Computed values

compound	symmetry	system	method	remark	result
MgPt2In4	R-3m	-	r²SCAN	-	energy width ΔE of the hyperbolic window 0.00 eV; average interband ε₂ between 800 and 2500 nm 46
NaSr2AlP3	C2/m	at 600 K	r²SCAN	-	cubic anharmonic force as a percentage of the harmonic force at classical thermal displacements 27; percentage share of four-phonon interactions in the scattering of heat-conducting phonons 20; 100 × κC/(κP + κC) 45
orthorhombic Ti₂Zn₂Al	Cmmm, No. 65	-	r²SCAN	-	ΔHf -0.33 eV/atom
rhombohedral Mg₂ScCr₃Se₈	R-3m, No. 166	-	r²SCAN	without LO-TO splitting	top zone-centre optical mode 296 1/cm
HfVMo	Imma	-	r²SCAN	-	B0 184 GPa
stibnite (Sb₂S₃)	-	ε_[001] = +1.5%, uniaxial	r2SCAN+D3(BJ)	-	longest center-to-vertex distance in the Sb coordination polyhedron 2.828 Å; avg. transverse strain εT -0.345 %
AlVO4	Cmcm	-	HSE06+BSE	-	Eb (lowest direct exciton) 1.244 eV; lowest bright exciton energy 3.559 eV; index of refraction n at a wavelength of 589 nm accounting for electron-hole attraction 2.133
tetragonal HfTaIn₄	P4/mmm, No. 123	-	MACE-MPA-0 (machine-learned potential)	-	min. optical phonon freq. at Γ (imag. as negative) 55.14 1/cm
Lu2Ge2O7	C2/m	-	r²SCAN	-	most intense Raman peak 819 1/cm; % of total integrated Raman intensity in the dominant peak 37; Raman scattering efficiency of the most intense mode 100 ×10⁻⁹ per cm per sr; Raman efficiency summed over all modes 280 ×10⁻⁹ per cm per sr; average electronic dielectric constant 3.33
tetragonal Ag₉In₂Ga	P4/mmm, No. 123	-	r²SCAN	-	unscreened Drude plasma frequency ħω_p 8.05 eV; smallest eigenvalue of the unscreened plasma frequency tensor 7.83 eV; negative of the ratio of the real to the imaginary part of the permittivity at 633 nm 3.0; solar absorptance αs (opaque) 15 %; luminous transmittance of a 10 nm thick film 40 %; energy width ΔE of the hyperbolic window 0.00 eV
monoclinic ordered Ge₀.₁₂₅Si₀.₈₇₅	Cm, No. 8	under biaxial strain of -2.4% in the (001) plane, other dimensions fixed	PET-OMAD-S (machine-learned potential)	-	min. optical phonon freq. at Γ (imag. as negative) 72.22 1/cm
tetragonal La₂RhPd₃Ge₄	P-4m2, No. 115	-	r²SCAN	-	Pd 4d electron count per atom (filled states) 9.2; occupied Pd 4d band centre relative to EF -3.79 eV; Ge 4s electron count per atom (filled states) 1.4; occupied Ge 4s band centre relative to EF -8.89 eV; Ge 4p electron count per atom (filled states) 2.7; occupied Ge 4p band centre relative to EF -3.24 eV